We ran DFT (r2SCAN) on Ir$_{3}$Ge$_{2}$P$_{2}$ (space group P2$_{1}$/c) and found that its distance to the convex hull is 96 meV per atom, its cohesion energy is 5.58 eV per atom, its density of states at the Fermi level is 0.35 per eV per atom, its bare electronic specific heat coefficient γ is 5.74 mJ/(mol K²), its density is 11.21 g/cc and its spin-orbit-corrected formation energy per atom is -0.437 eV per atom. When Al$_{2}$CuNiLa (space group P4/nmm) is calculated with DFT (r2SCAN), the distance to the convex hull is 77 meV per atom, the cohesion energy is 4.39 eV per atom, the density of states at the Fermi level is 0.84 per eV per atom, the bare electronic specific heat coefficient γ is 9.90 mJ/(mol K²) and the density is 5.76 g/cc. We ran DFT (r2SCAN) on InAuTiZr (space group P4mm) and found that its distance to the convex hull is 99 meV per atom, its cohesion energy is 4.46 eV per atom, its density of states at the Fermi level is 0.75 per eV per atom, its bare electronic specific heat coefficient γ is 7.08 mJ/(mol K²), its density is 9.66 g/cc and its spin-orbit-corrected formation energy per atom is -0.433 eV per atom. When IrCo$_{2}$Nb$_{2}$ (space group P4/mbm) is calculated with DFT (r2SCAN), the distance to the convex hull is 54 meV per atom, the cohesion energy is 6.15 eV per atom, the density of states at the Fermi level is 0.42 per eV per atom, the bare electronic specific heat coefficient γ is 4.90 mJ/(mol K²), the density is 11.67 g/cc and the spin-orbit-corrected formation energy per atom is -0.262 eV per atom.